Calculated properties

When CaIr2As2 (space group I4/mmm) is calculated with r²SCAN, the unit cell volume is 191.3 Å³ and the number of formula units Z is 2.
When CrVO4-type AlPO4 is calculated with r²SCAN0, the unit cell volume (Z = 4) is 227.5 Å³.
We ran GGA-PBEsol on C14 ScMn2 (space group P63/mmc) and found that its unit cell volume (12 atoms) is 160.0 Å³.
When Ca7Sc2O10 (space group P-1) is calculated with r²SCAN, the unit cell volume is 258.8 Å³, the number of atoms in the cell is 19 and the volume per atom is 13.62 Å³.
When TiNiGe (space group R3m) is calculated with r²SCAN, the unit cell volume (hexagonal axes) is 387.7 Å³, the number of atoms in the cell is 27 and the volume per atom is 14.36 Å³.
We ran r²SCAN on KMn2P2 (space group P-3m1) and found that its unit cell volume (5 atoms) is 108.5 Å³.
When β-PbO2 (space group P42/mnm) is calculated with MACE-MPA-0 (machine-learned potential), the unit cell volume (Z = 2) is 89.19 Å³ and the volume per atom is 14.86 Å³.
When In5AlGa2PAs7 (space group Pm) is calculated with PET-MAD-S 1.6 (machine-learned potential), the unit cell volume is 414.5 Å³ and the number of formula units Z is 1.
We ran GAM on AuAg6In2 (space group C2/m) and found that its unit cell volume is 358.8 Å³ and its number of atoms in the cell is 18.
When MgCd4O5 (space group I-4) is calculated with r²SCAN, the unit cell volume is 305.4 Å³ and the number of formula units Z is 2.
When BaSrPdGa (space group R3m) is calculated with HSE, the unit cell volume (hexagonal axes, 12 atoms) is 445.4 Å³.
When HfTaC2 (space group R-3m) is calculated with PET-OMAD-S (machine-learned potential), the unit cell volume (hexagonal axes, Z = 3) is 138.0 Å³.
When La7Fe2Bi3 (space group Cmmm) is calculated with r²SCAN+rVV10, the unit cell volume is 703.4 Å³ and the number of atoms in the cell is 24.
When CoCuAl3 (space group P3m1) is calculated with GGA-PBEsol, the unit cell volume (5 atoms) is 69.19 Å³.
When delta-Ni2Al3 is calculated with GGA-PBE, the unit cell volume (5 atoms) is 69.43 Å³ and the volume per atom is 13.89 Å³.
We ran r²SCAN+D3(BJ) on CuAsF5 (space group C2/c) (remark: not the ground state) and found that its unit cell volume (28 atoms) is 369.4 Å³.